First-principles data

| Crystal | Space group | Theory | Result |
|---|---|---|---|
| strontium zinc phosphide (Sr₂ZnP₂) | Cmc2₁ | r²SCAN+rVV10 shifted to the HSE06 gap | refractive index at long wavelengths 2.86; electronic permittivity 8.18; refractive index at 589 nm 3.33; birefringence at long wavelengths 0.029; birefringence at 589 nm 0.067; onset of direct absorption at 1 per μm 1.83 eV |
| calcium molybdenum nitride (Ca₃MoN₄) | Pmn2₁ | r²SCAN shifted to the HSE06 gap | refractive index at long wavelengths 2.30; electronic permittivity 5.28; refractive index at 589 nm 2.41; birefringence at long wavelengths 0.042; birefringence at 589 nm 0.053; Abbe number 15 |
| Sr₂Pt(OH)₈ | P2₁/c | r²SCAN shifted to the HSE06 gap | refractive index at long wavelengths 1.76; electronic permittivity 3.09; refractive index at 589 nm 1.78; birefringence at long wavelengths 0.017; birefringence at 589 nm 0.017; Abbe number 42 |
| Li₄Al₃Ge₃O₁₂Br sodalite | - | r²SCAN shifted to the HSE06 gap | refractive index at long wavelengths 1.60; electronic permittivity 2.55; refractive index at 589 nm 1.61; Abbe number 51; onset of direct absorption at 1 per μm 5.34 eV; computed onset above band gap 0.04 eV |
| CeMgSbN | P4/nmm | r²SCAN shifted to the HSE06 gap | refractive index at long wavelengths 4.05; electronic permittivity 16.4; refractive index at 589 nm 3.85; birefringence at long wavelengths 0.038; birefringence at 589 nm 1.036; onset of direct absorption at 1 per μm 0.81 eV |
| barium iron chloride (BaFeCl₄) | I4₁22 | r²SCAN+U+rVV10 shifted to the HSE06 gap | refractive index at long wavelengths 1.67; electronic permittivity 2.78; refractive index at 589 nm 1.69; birefringence at long wavelengths 0.036; birefringence at 589 nm 0.039; Abbe number 37 |
| V4OF11 | P1 | r²SCAN+U shifted to the HSE06 gap | refractive index at long wavelengths 1.73; electronic permittivity 3.00; refractive index at 589 nm 1.82; birefringence at long wavelengths 0.278; birefringence at 589 nm 0.364; Abbe number 8.3 |
| cesium europium iodide (CsEu₂I₅) | P2₁/c | r²SCAN+rVV10 shifted to the HSE06 gap | refractive index at long wavelengths 1.92; electronic permittivity 3.68; refractive index at 589 nm 1.96; birefringence at long wavelengths 0.001; birefringence at 589 nm 0.003; Abbe number 28 |
| CaGd₂Po₄ | P2/m | r²SCAN+rVV10 shifted to the HSE06 gap | refractive index at long wavelengths 3.00; electronic permittivity 8.98; refractive index at 589 nm 4.11; birefringence at long wavelengths 0.201; birefringence at 589 nm 0.991; onset of direct absorption at 1 per μm 1.76 eV |
| C₁₂H₁₂EuNaO₁₂ | C222₁ | r²SCAN+rVV10 shifted to the HSE06 gap | refractive index at long wavelengths 1.65; electronic permittivity 2.71; refractive index at 589 nm 1.69; birefringence at long wavelengths 0.183; birefringence at 589 nm 0.210; onset of direct absorption at 1 per μm 2.54 eV |
| sodium lanthanum rhenium nitride (Na₂LaReN₄) | Pmn2₁ | r²SCAN shifted to the HSE06 gap | refractive index at long wavelengths 2.27; electronic permittivity 5.13; refractive index at 589 nm 2.39; birefringence at long wavelengths 0.180; birefringence at 589 nm 0.228; Abbe number 13 |
| AgMgScF6 | P-31c | r²SCAN shifted to the HSE06 gap | refractive index at long wavelengths 1.49; electronic permittivity 2.21; refractive index at 589 nm 1.50; birefringence at long wavelengths 0.020; birefringence at 589 nm 0.021; Abbe number 70 |
| CrBr₂Cl | C2/m | r²SCAN+U+rVV10 shifted to the HSE06 gap | refractive index at long wavelengths 2.11; electronic permittivity 4.47; refractive index at 589 nm 2.23; birefringence at long wavelengths 0.144; birefringence at 589 nm 0.191; Abbe number 12 |
| calcium silver bromide (CaAgBr₄) | P2₁/c | r²SCAN+rVV10 shifted to the HSE06 gap | refractive index at long wavelengths 2.36; electronic permittivity 5.59; refractive index at 589 nm 2.29; birefringence at long wavelengths 0.280; birefringence at 589 nm 0.651; onset of direct absorption at 1 per μm 1.25 eV |
| barium iron plutonium oxide (BaFePuO₆) | P-31c | r²SCAN+U shifted to the HSE06 gap | refractive index at long wavelengths 2.17; electronic permittivity 4.72; refractive index at 589 nm 2.33; birefringence at long wavelengths 0.196; birefringence at 589 nm 0.280; Abbe number 6.3 |
| Rb2YBiS4 | P2/m | r²SCAN+rVV10 shifted to the HSE06 gap | refractive index at long wavelengths 2.42; electronic permittivity 5.86; refractive index at 589 nm 2.60; birefringence at long wavelengths 0.182; birefringence at 589 nm 0.245; Abbe number 10 |
| manganese gallium oxide (MnGaO₃) | Cmcm | r²SCAN+U shifted to the HSE06 gap | refractive index at long wavelengths 2.06; electronic permittivity 4.23; refractive index at 589 nm 2.12; birefringence at long wavelengths 0.237; birefringence at 589 nm 0.280; Abbe number 21 |
| Cs4Zn2PbSn | Amm2 | r²SCAN shifted to the HSE06 gap | refractive index at long wavelengths 3.18; electronic permittivity 10.1; refractive index at 589 nm 3.29; birefringence at long wavelengths 0.749; birefringence at 589 nm 1.039; onset of direct absorption at 1 per μm 0.99 eV |
| C₁₀H₈ClN₃O₄ | P2₁ | r²SCAN+rVV10 shifted to the HSE06 gap | refractive index at long wavelengths 1.78; electronic permittivity 3.18; refractive index at 589 nm 1.84; birefringence at long wavelengths 0.283; birefringence at 589 nm 0.347; Abbe number 17 |
| C₃H₁₆N₂O₈P₂ | C2/c | r²SCAN+rVV10 shifted to the HSE06 gap | refractive index at long wavelengths 1.56; electronic permittivity 2.45; refractive index at 589 nm 1.57; birefringence at long wavelengths 0.021; birefringence at 589 nm 0.022; Abbe number 87 |
| rubidium indium iodide (Rb₅InI₆) | C2/m | r²SCAN+rVV10 shifted to the HSE06 gap | refractive index at long wavelengths 1.82; electronic permittivity 3.31; refractive index at 589 nm 1.88; birefringence at long wavelengths 0.001; birefringence at 589 nm 0.001; Abbe number 18 |
| strontium gallium telluride (SrGa₂Te₄) | Cccm | r²SCAN+rVV10 shifted to the HSE06 gap | refractive index at long wavelengths 2.85; electronic permittivity 8.11; refractive index at 589 nm 3.33; birefringence at long wavelengths 0.319; birefringence at 589 nm 0.414; onset of direct absorption at 1 per μm 2.30 eV |
| cesium rubidium tin chloride (CsRbSnCl₆) | P312 | r²SCAN+rVV10 shifted to the HSE06 gap | refractive index at long wavelengths 1.60; electronic permittivity 2.56; refractive index at 589 nm 1.62; birefringence at long wavelengths 0.011; birefringence at 589 nm 0.011; Abbe number 37 |
| barium lutetium oxide (Ba₂Lu₂O₅) | P4/mmm | r²SCAN shifted to the HSE06 gap | refractive index at long wavelengths 1.96; electronic permittivity 3.85; refractive index at 589 nm 2.00; birefringence at long wavelengths 0.052; birefringence at 589 nm 0.061; Abbe number 32 |